{"formula": "Ba2Eu2Hf3O10", "sg": "No. 139", "xc": "PBE", "energy of formation [eV per atom]": -3.2}
{"formula": "Cu2MnI4", "sg": "No. 121", "xc": "r2SCAN+U+rVV10", "energy of formation [eV per atom]": -0.4}
{"formula": "NaCdP", "sg": "No. 186", "xc": "r2SCAN+rVV10", "energy of formation [eV per atom]": -0.4}
{"formula": "Na2LiBP2", "sg": "No. 14", "xc": "r2SCAN+rVV10", "energy of formation [eV per atom]": -0.5}
{"formula": "Li2PdC2", "sg": "No. 71", "xc": "r2SCAN", "energy of formation [eV per atom]": 0.0}
{"formula": "BiAlO3", "sg": "No. 160", "xc": "HSE06+D3", "energy of formation [eV per atom]": -2.2}
{"formula": "KTiTaO5", "sg": "P21/m", "xc": "r2SCAN+U", "energy of formation [eV per atom]": -3.0}
{"formula": "(C4H4N2)(C2I2)", "sg": "No. 2", "xc": "r2SCAN+D4", "energy of formation [eV per atom]": 0.3}
{"formula": "Nb2CAs MAX phase", "xc": "PBEsol", "energy of formation [eV per atom]": -0.7}
{"formula": "mercuric iodide", "sg": "No. 36", "xc": "r2SCAN+D4", "energy of formation [eV per atom]": -0.3, "expt.": "formation enthalpy -24.6 kcal/mol, or -0.356 eV/atom (yellow, 298 K)"}
{"formula": "Li2CaPb", "sg": "Fm-3m", "xc": "r2SCAN+rVV10", "energy of formation [eV per atom]": -0.5}
{"formula": "ordered PdGe0.5Si0.5", "sg": "No. 25", "xc": "MACE-MPA-0 (machine-learned potential)", "energy of formation [eV per atom]": -0.4}
{"formula": "NaSmMnO4", "sg": "No. 107", "xc": "r2SCAN", "energy of formation [eV per atom]": -2.6}
{"formula": "NaGdCl4", "sg": "No. 2", "xc": "r2SCAN", "energy of formation [eV per atom]": -2.4}
{"formula": "Ta2BCl2", "sg": "No. 164", "xc": "r2SCAN+rVV10", "energy of formation [eV per atom]": -1.2}
{"formula": "Sc3Mg3NiSi2", "sg": "No. 189", "xc": "r2SCAN", "energy of formation [eV per atom]": -0.5}